- Ti2MnFe3Si2 in No. 160: DFT-r2SCAN unit-cell volume (hexagonal axes) 273.4 Å³, number of formula units Z 3, volume per atom 11.39 Å³
- wurtzite beryllium sulfide: DFT-r2SCAN unit cell volume 58.04 Å³, number of atoms in the cell 4, volume per atom 14.51 Å³
- monoclinic strontium chromate: r²SCAN+rVV10 unit-cell volume 337.0 Å³, number of atoms in the cell 24, volume per atom 14.04 Å³
- Ti4CoAg3 in No. 123: DFT-PBEsol (remark: doubtful: it relaxed to a cell whose proportions differ from the given one's by over 8%) unit cell volume (8 atoms) 123.0 Å³
- Zr6PtZn in Pm-3: r²SCAN+SOC unit cell volume 163.2 Å³, number of formula units Z 1
- In2Al5GaP6Sb2 in No. 8: DFT-PBEsol unit-cell volume (32 atoms) 757.4 Å³
- Sc2Zr2RhIn in No. 123: DFT-r2SCAN unit cell volume 247.3 Å³, number of formula units Z 2, volume per atom 20.61 Å³
- zinc-blende AlP in F-43m: DFT (LDA) unit cell volume 160.7 Å³, number of formula units Z 4, volume per atom 20.09 Å³
- KY2NbO6 in C2/m: MACE-MPA-0 (machine-learned potential) unit cell volume 582.0 Å³, number of atoms in the cell 40
- CdSn4S5 in No. 139: DFT-r2SCAN unit-cell volume 496.4 Å³, number of atoms in the cell 20
- Fe3CoNi12 in P4/mmm: DFT-PBEsol unit cell volume (Z = 1) 169.0 Å³
- PtAs in No. 164: DFT-r2SCAN conventional cell volume (4 atoms) 77.56 Å³, volume per atom 19.39 Å³